- VMnAsO₆ (P-31c): r2SCAN+U hole mass (in the ab plane) 1.4 m_e, hole mass (along c) 1.1 m_e
- Fe₂MgCuBa₂F₁₄ (C2/c): r2SCAN+U hole mass (along b) 23 m_e
- UCa₂Rb₂Se₆ (C2/m): r2SCAN+rVV10 hole mass (along b) 2.0 m_e, hole mass (at 10° from the normal to the bc plane) 2.3 m_e, hole mass (at 10° from c) 4.3 m_e
- C₁₆H₁₄N₂O₁₀ (P-1): r2SCAN+rVV10 hole mass (at 3° from a) 18 m_e
- C₁₅H₁₂N₂O₄S (P-1): r2SCAN+rVV10 hole mass (at 2° from b) 1.1 m_e, hole mass (at 17° from the normal to the bc plane) 6.7 m_e, hole mass (at 2° from the normal to the ab plane) 38 m_e
- TcCdCl₆ (P-31m): r2SCAN+rVV10 hole mass (in the ab plane) 4.5 m_e, hole mass (along c) 4.9 m_e
- CrNa₂CsO₄ (I-42m): r2SCAN+U hole mass (in the ab plane) 5.7 m_e
- C₆H₁₅F₄NS (P-1): r2SCAN+rVV10 hole mass (at 16° from the normal to the bc plane) 9.4 m_e, hole mass (at 20° from c) 27 m_e, hole mass (at 6° from b) 39 m_e
- CdN₂H₆F₂ (C2/m): r2SCAN+rVV10 hole mass (at 3° from [101]) 0.93 m_e, hole mass (at 21° from c) 3.3 m_e, hole mass (along b) 3.7 m_e
- C₁₀H₁₀Cl₂N₂O₂ (P2₁): r2SCAN+rVV10 hole mass (along a) 1.4 m_e
- CsTcO₄NCl (P2₁2₁2₁): r²SCAN hole mass (along b) 33 m_e, hole mass (along c) 40 m_e, hole mass (along a) 42 m_e
- TiCs₂I₂Cl₄ (I4/mmm): r2SCAN+rVV10 hole mass (in the ab plane) 2.0 m_e, hole mass (along c) 1.0 m_e
- V₃Mg₂Ca₃O₁₂ (I4₁/acd): r2SCAN+U hole mass (in the ab plane) 13 m_e, hole mass (along c) 13 m_e
- CsGdMgSe3 (Cmcm): r2SCAN+rVV10 hole mass (along a) 0.63 m_e, hole mass (along b) 3.5 m_e, hole mass (along c) 6.7 m_e
- Ca₃TeSe₂ (Immm): r2SCAN+rVV10 hole mass (along a) 0.25 m_e, hole mass (along c) 0.88 m_e, hole mass (along b) 1.1 m_e
- RuLaSr₂O₆ (C2/m): r²SCAN hole mass (at 14° from the normal to the bc plane) 2.7 m_e, hole mass (along b) 6.6 m_e, hole mass (at 14° from c) 7.2 m_e